| crystal | symmetry | case | method | softest optical mode frequency at q = 0 (negative if unstable) [cm⁻¹] |
|---|---|---|---|---|
| CuAgCaSi2 | I-4m2, No. 119 | at 1.5 GPa | HSE06 hybrid DFT | 109.5 |